Calculations on Sc3Rh4Al (P4/nmm) with isotropic Eliashberg theory in r2SCAN yield a r2SCAN-based isotropic Migdal–Eliashberg critical temperature corrected for spin-orbit interaction where applicable of 0.0 K.
Calculations on rhombohedral Zr2ScYN4 (R-3m) (spin-orbit: if heavy) with isotropic Eliashberg theory in r2SCAN yield a r2SCAN-based isotropic Migdal–Eliashberg critical temperature corrected for spin-orbit interaction where applicable of 2.0 K.
With isotropic Eliashberg theory in r2SCAN, we obtain for orthorhombic V3N (C2221) (spin-orbit: if heavy) a r2SCAN-based isotropic Migdal–Eliashberg critical temperature corrected for spin-orbit interaction where applicable of 1.4 K.
Calculations on cubic Be2RuNi (Fm-3m) (spin-orbit: if heavy) with isotropic Eliashberg theory in r2SCAN yield a r2SCAN-based isotropic Migdal–Eliashberg critical temperature corrected for spin-orbit interaction where applicable of 1.3 K.